HSE06 run on CuPS (Pnma) finished: calculated band gap Eg = 0.55 eV
HSE06 run on C18H42B20 (P-1) finished: calculated band gap Eg = 5.72 eV
r2SCAN+rVV10 run on K2S2 (potassium sulfide) (P6_3/mmc) finished: calculated band gap Eg = 1.92 eV
HSE06 run on MgC2 (magnesium carbide) (P4_2/mnm) finished: calculated band gap Eg = 3.77 eV
HSE06 run on Li12As2BiP (Imm2), -3.6% uniaxial strain along [010] finished: calculated band gap Eg = 0.90 eV
HSE06 run on TiAuSi2 (titanium gold silicide) (P4/mmm) finished: calculated band gap Eg = 0.00 eV
r2SCAN+rVV10 run on Ti-Rh-Ag compound Ti4RhAg (P4/mmm), (110)-oriented surface, 6.4 Å thick film finished: calculated band gap Eg = 0.00 eV
HSE06 run on PdRbPS4 (I4/mcm) finished: calculated band gap Eg = 2.59 eV
r2SCANh run on pyrite-type OsSe2 finished: calculated band gap Eg = 0.60 eV
HSE06 run on C10H9ClN4S (P-1) finished: calculated band gap Eg = 3.02 eV
HSE06 run on TlCu5V3O13 (thallium copper vanadium oxide) (P-1) finished: calculated band gap Eg = 3.00 eV
vdW-DF2 run on δ-WN (P-6m2) finished: calculated band gap Eg = 0.00 eV
HSE06 run on ScTaB4 (scandium tantalum boride) (P6/mmm), at the lattice parameters of ScVB4 finished: calculated band gap Eg = 0.00 eV
r2SCAN+rVV10 run on Ho-Mg-In compound HoMgIn (P-62m) (remark: 4f levels left out) finished: calculated band gap Eg = 0.00 eV
HSE06 run on K5Eu3Cl12 (potassium europium chloride) (P-62m) finished: calculated band gap Eg = 0.00 eV
r2SCAN+rVV10 run on Cs2Sr2BiP (cesium strontium bismuth phosphide) (P4mm) finished: calculated band gap Eg = 1.40 eV